DFT results

Q: What does DFT-r2SCAN give for La3MnInS7 (P63, hexagonal) (temperature: 300 K)?
A: The κ_L along a in a single 100 nm grain is 0.83 W/(m·K), the lattice thermal conductivity along the b axis within a single 100 nm grain is 0.83 W/(m·K) and the c-axis lattice thermal conductivity of a single 100 nm grain is 1.3 W/(m·K).

Q: What does DFT-r2SCAN give for ZnGaAlSe4 (I-4, tetragonal) (temperature: 300 K)?
A: The κ_L along a in a single 100 nm grain is 5.0 W/(m·K), the lattice thermal conductivity along the b axis within a single 100 nm grain is 5.0 W/(m·K) and the c-axis lattice thermal conductivity of a single 100 nm grain is 3.7 W/(m·K).